formula; space group; system; functional; remark; refractive index at 760 nm; birefringence at 760 nm
Na2LiSb; P63/mmc; gap: HSE06, wavelength: 760, thickness: 500; r2SCAN with independent particles and HSE06's gap, at 760 nm; on HSE06's gap; 3.01; 0.094